compound & symmetry & system & expt. & functional & remark & result \\
\hline
NiPt$_{3}$ & Pnma & - & - & r2SCAN + SOC & - & magnetic anisotropy constant 3.64 MJ/m³; magnetic anisotropy energy 1.3 meV per magnetic atom; magnetic anisotropy field 23 T; magnetic hardness parameter 5.47; bound on the energy product 30 kJ/m³; spin magnetisation 0.39 T \\
CaLaAgGa & F-43m & - & - & r2SCAN meta-GGA & - & density 5.670 g/cm³; mean distance to the nearest neighbour 3.237 Å; lattice constant a 7.475 Å; mean distance from the Ag site to its 8 nearest neighbours 3.237 Å \\
SnZnSSe & - & Br dopant on a Se site (Br$_{\mathrm{Se}}$) in a sheet, Br doping level: 25% & - & DFT-LDA & doubtful & net spin moment of the cell 0.124 μB; largest spin moment on one atom 0.016 μB \\
ZrPt$_{4}$ & Imma & - & - & r2SCAN meta-GGA & - & states at Fermi level with spin-orbit coupling 0.56 per eV per atom; cohesive energy with spin-orbit coupling 6.07 eV/atom \\
Ni$_{2}$FeF$_{7}$ & P-1 & - & - & r2SCAN+U & - & formation energy -2.41 eV/atom \\
C12H12Br2N4O3 & P21 & - & - & r2SCAN+rVV10 & - & electrons per atom (filled shells, C 2p) 2.5; band centre from the valence band top (filled shells, C 2p) -5.52 eV; electrons per atom (filled shells, H 1s) 0.6; band centre from the valence band top (filled shells, H 1s) -5.95 eV; electrons per atom (filled shells, O 2p) 4.7; band centre from the valence band top (filled shells, O 2p) -3.41 eV \\
CuNiO2 & C2/m & - & - & r2SCAN+U & - & electron effective mass 2.90 m_e \\
Ti$_{5}$Ga$_{2}$Te$_{2}$ & Cmce & - & - & r2SCAN meta-GGA & - & field gradient Vzz (Ga) 2.84 ×10²¹ V/m²; field gradient's asymmetry (Ga) 0.22; quadrupole coupling size (Ga) 11.7 MHz; highest NQR line (Ga) 5.92 MHz; field gradient Vzz (Te) -3.31 ×10²¹ V/m²; field gradient's asymmetry (Te) 0.55 \\
K$_{2}$Nb$_{3}$Cl$_{9}$ & C2/m & H interstitial (H$_{\mathrm{i}}$) & - & r2SCAN+rVV10, against HSE06's band edges & - & defect's deepest level, from the nearer band edge 0.53 eV; defect's donor level, below the conduction-band bottom 1.00 eV; formation energy of interstitial H⁺ at the valence-band top 0.07 eV \\
trigonal Mo₂FeCsO₈ & P-3m1, #164 & - & - & r2SCAN+U shifted to the HSE06 gap & - & onset of direct absorption at 1 per μm 4.06 eV; calculated onset above band gap 0.18 eV; onset of direct absorption at 10 per μm 4.34 eV; direct absorption at 589 nm 0.00 per μm; efficiency of an ideal solar cell 0.5 μm thick by direct absorption 0.0 % \\
CaLa$_{2}$Ru$_{6}$P$_{6}$ & Immm & - & - & r2SCAN meta-GGA & - & electrons per atom (filled shells, La 5d) 2.1; band centre from the Fermi level (filled shells, La 5d) -3.13 eV; electrons per atom (filled shells, La 4f) 0.2; band centre from the Fermi level (filled shells, La 4f) -1.94 eV; electrons per atom (filled shells, Ru 4d) 7.4; band centre from the Fermi level (filled shells, Ru 4d) -3.17 eV \\
LiEuW$_{2}$O$_{8}$ & P2/c & - & - & r2SCAN meta-GGA & - & magnetic moment 0.50 μB/atom \\
Hf$_{7}$P$_{4}$ & C2/m & - & - & r2SCAN meta-GGA & - & elastic constant (C44) 119 GPa; elastic constant (C55) 91.5 GPa; elastic constant (C66) 112 GPa; elastic constant (C15) -6.0 GPa; elastic constant (C25) 6.9 GPa; elastic constant (C35) -1.5 GPa \\
lead dioxide & I4/m & uniaxial strain ε = -3% along [110] & unstrained PbO2 (β, P42/mnm): optical gap 1.7 eV & DSH+SOC & - & calculated band gap 2.26 eV \\
VCr$_{3}$B$_{2}$ & Fmm2 & uniaxial strain ε = +0.8% along [001] & - & r2SCAN meta-GGA & - & lowest optical phonon at the zone centre (negative if imaginary) -142.6 cm⁻¹ \\
Na$_{2}$Zn$_{2}$Si$_{2}$O$_{7}$ & Ama2 & for T = 300 K & - & r2SCAN meta-GGA & - & frequency below which heat is carried (50%) 57 cm-1; frequency below which heat is carried (90%) 110 cm-1 \\
HoNb$_{3}$O$_{6}$ & Cm & nonmagnetic calculation & - & r2SCAN meta-GGA & - & bulk modulus 175 GPa \\
CoGaAl & Pnma & - & - & r2SCAN meta-GGA & - & states at the Fermi level per eV per atom of its element (Co 3d) 0.78; states at the Fermi level per eV per atom of its element (Ga 4s) 0.029; states at the Fermi level per eV per atom of its element (Ga 4p) 0.23; states at the Fermi level per eV per atom of its element (Al 3p) 0.19 \\
MgCu$_{4}$Zn$_{2}$ & I4/mmm & - & - & r2SCAN meta-GGA & - & resistivity times mean free path along worst axis 10.0 ×10⁻¹⁶ Ω m² \\
glassy (CaO)$_{0.3}$(Al$_{2}$O$_{3}$)$_{0.1}$(SiO$_{2}$)$_{0.6}$ & - & - & - & r2SCAN+rVV10 & a learned potential made the glass & harmonic heat capacity (100 K) 0.279 J/(g K); harmonic heat capacity (150 K) 0.433 J/(g K); harmonic heat capacity (200 K) 0.558 J/(g K); harmonic heat capacity (250 K) 0.659 J/(g K); harmonic heat capacity (300 K) 0.741 J/(g K); harmonic heat capacity (400 K) 0.860 J/(g K) \\
Ni$_{7}$Ge & P-6m2 & - & - & r2SCAN meta-GGA & - & log moment slope with log volume 1.56; hydrostatic bulk modulus 208 GPa \\
RhIr$_{5}$ & P4/mmm & - & - & r2SCAN meta-GGA & - & mean interband ε2 from 800 to 2500 nm 52 \\
YCl$_{4}$ & C2/m & - & - & r2SCAN+rVV10 & - & mean on site force constant (Y) 171 N/m; mean on site force constant (Cl) 81 N/m \\
ordered Sn$_{1.5}$Ge$_{3.5}$Pb & Cm & - & - & PET-OMAD-S (machine-learned potential) & - & volume 28.6 Å³/atom \\
Au$_{2}$AgIn(100) surface & I-4m2 & film thickness 10.2 Å & - & MGGAC & doubtful & density of states within about 0.2 eV of the Fermi level 0.283 states/eV per atom \\
Li2CeN2 & P-3m1 & (10-11) surface, 5.4 Å film & - & r2SCAN meta-GGA & - & mean distance to the nearest neighbour 2.111 Å; distance between the film's outermost nuclei 3.882 Å; shortest distance between two atoms 2.065 Å \\
Na$_{5}$SbS$_{4}$Cl$_{2}$ & Amm2 & - & - & r2SCAN+rVV10 & - & energy above hull 33 meV/atom; cohesive energy 3.26 eV/atom; density 2.40 g/cm³; formation energy with spin-orbit coupling -1.310 eV/atom \\
NaCrHfO$_{4}$ & Imma & - & - & HSE06 hybrid DFT & - & calculated least direct gap 4.63 eV; calculated band gap with spin-orbit coupling 4.58 eV \\
Tl$_{4}$Y$_{3}$NpTe$_{8}$ & R-3m & - & - & r2SCAN+rVV10 & - & formation energy -1.19 eV/atom \\
huntite-type thulium aluminum borate & - & - & - & r2SCAN meta-GGA & - & distance to the next conduction band 0.50 eV \\
NbIrPb & F-43m & - & - & PET-OMAD-S (machine-learned potential) & - & lowest optical phonon at the zone centre (negative if imaginary) 157.4 cm⁻¹; mean lattice thermal conductivity at 300 K 10.21 W/(m K); mean lattice thermal conductivity at 300 K with a single isotope of each element 10.24 W/(m K) \\
La2Mg3Pd2Al & Cm & - & - & r2SCAN meta-GGA & - & unscreened plasma energy of free electrons 2.87 eV; least unscreened plasma energy over polarisations 2.23 eV; lowest plasmon 11.39 eV; plasmonic quality −ε1/ε2 at 633 nm 0.24; sunlight absorbed by an opaque piece 39 %; daylight through a 10 nm film 23 % \\